Task: estimate the r2SCAN+U result for orthorhombic Mn2O3 (space group Pbcn, #60).
Answer: theoretical density 5.22 g/cc and energy relative to competing phases 61 meV per atom
When Mn2O3 (bixbyite, Ia-3) is measured, the density is 5.1 g/cm³.

Task: estimate the r2SCAN result for double perovskite Ba2GdNbO6 (space group I4/m, #87).
Answer: driving force (−ΔE) for reaction with solid Si 1.30 eV per Si atom and weight gain in the first step of silicon uptake 4.8 %

Task: estimate the PBEsol result for trigonal NbAlN2 (space group P3m1, #156).
Answer: basal-plane ρλ 16.80 10⁻¹⁶ Ω m² and ρ × λ parallel to the c axis 16.12 10⁻¹⁶ Ω m²

Q: What does MACE-MPA-0 (machine-learned potential) give for antifluorite Mg2Sn (space group Fm-3m, #225) (pressurized to 1 GPa)?
A: The lowest zone-center optical phonon frequency (negative if imaginary) is 197.1 cm^-1.

Q: What does r2SCAN+rVV10 give for orthorhombic Cs2GeCl4 (space group Cmcm, #63)?
A: The magnetic moment per atom is 0.00 Bohr magnetons per atom.

Q: What does r2SCAN give for orthorhombic Y2NbRu3 (space group Cmmm, #65)?
A: The E_form is -0.36 eV atom⁻¹.

Q: What does r2SCAN give for tetragonal LaPdSi3 (space group I4mm, #107)?
A: The flat-surface solar absorptance is 42 %, the LSPR quality factor −ε′/ε″ (λ = 300 nm) is 0.35, the spectral reflectance at 300 nm is 54 %, the luminous transmittance in daylight (10 nm film) is 19 %, the 300 nm reflectivity contrast between light polarizations is 7 points and the ratio of the two largest principal plasma energies (smaller/larger) is 1.

Q: What does r2SCAN give for orthorhombic SrTi2O4 (space group Cmcm, #63)?
A: The E_form is -3.16 eV atom⁻¹.

Task: estimate the r2SCAN+rVV10 result for hexagonal LiLaBi (space group P63/mmc, #194).
Answer: cell volume per atom 27.0 Å^3/atom

Q: What does r2SCAN+rVV10 give for Tl2PdCl4 (space group P4/mmm)?
A: The magnetic moment per atom is 0.00 Bohr magnetons per atom.

Task: estimate the HSE06 result for orthorhombic Sr2PbMoO6 (space group Cmc21, #36).
Answer: computed bandgap energy 2.69 eV

Task: estimate the r2SCAN result for orthorhombic TaWAs2 (space group Pmm2, #25) ((100) biaxial strain, ε = -2.4%).
Answer: distance from W to its farthest first-shell neighbor 2.551 Å and strain perpendicular to the (100) plane 2.287 %